DFT results

Compound	Space group	System	Method	Calculated energy band gap [eV]	experiment
Ba3OTe2	No. 62	-	HSE06	2.5	-
NaInGeTe4	I-4	-	HSE06	1.6	-
Mg2CdHgTe4	I-4	+3% biaxial strain in the (001) plane	r2SCAN	1.4	-
Rb5K3H8	R-3m	-	HSE06	4.0	-
SrCaCu2As2	No. 164	[0001] axis strained uniaxially by +1.5%	HSE06	0.4	-
C2H7CeO8S	No. 2	-	r2SCAN+rVV10	1.0	-
RbCuRuF6	C2/c	-	HSE06	2.4	-
γ′-gallium selenide	-	(0001)-plane biaxial strain: -1.5%	SOGGA	1.2	unstrained GaSe (2H): band gap 2.1 eV (indirect)
cerium monoxide	No. 225	(001) face, slab thickness = 12.3 Å	WC	0.0	-
Cs2CuPuBr6	No. 12	-	HSE06	3.0	-
CaFeIn	No. 65	-	r2SCAN	0.0	-
Sr3Zn2Al2	No. 57	-	r2SCAN	0.0	-